Calculated properties

DFT-r2SCAN run on NbCo in Pnma finished: maximum spin moment within an atomic sphere = 1.12 Bohr magnetons, ΔE (lowest non-altermagnetic order minus lowest altermagnetic order) = -36 meV per magnetic atom
r2SCAN+U run on Cs2KUBr6 in Fm-3m finished: centroid of the occupied U 5f PDOS (E_VBM = 0) = -0.12 eV, occupation n_4p per Br atom = 5.5, centroid of the occupied Br 4p PDOS (E_VBM = 0) = -3.42 eV
DFT-r2SCAN run on Mg3ZnO4 in Pm-3m finished: mean Bader charge on magnesium atoms = 1.75 e, mean Bader charge on zinc atoms = 1.30 e, mean Bader charge on oxygen atoms = -1.64 e
r2SCAN+U run on cesium cobalt fluoride Cs₃CoF₅ in No. 140 finished: electron band mass = 14.00 mₑ
HSE06 + spin-orbit coupling run on AgIO4 in I41/a finished: Seebeck tensor component Saa at 900 K without doping = -805 μV K⁻¹, undoped c-axis Seebeck coefficient at 900 K = -878 μV K⁻¹
r2SCAN + spin-orbit coupling run on Bi₃RbO₄I₂ in No. 38 finished: valence-band spin splitting = 3 meV, valence-band spin-splitting coefficient α = 0.09 eV Å, spin splitting ΔCB = 310 meV, spin-splitting parameter α of the conduction band = 1.7 eV Å
HSE06 + spin-orbit coupling run on Ca₄O₃F₂ in No. 12, conduction electrons finished: (S²σ/τ)_max at T = 300 K subject to abs(S) ≥ 100 μV/K = 3.1 ×10¹⁰ W/(m K² s), (S²σ/τ)_max at T = 600 K subject to abs(S) ≥ 100 μV/K = 8.8 ×10¹⁰ W/(m K² s), (S²σ/τ)_max at T = 900 K subject to abs(S) ≥ 100 μV/K = 21 ×10¹⁰ W/(m K² s)
MS1 run on Ir-Co-Pd-Al compound Ir₂Co₂PdAl₅ in No. 12 finished: magnetization M = 0.20 Bohr magnetons per atom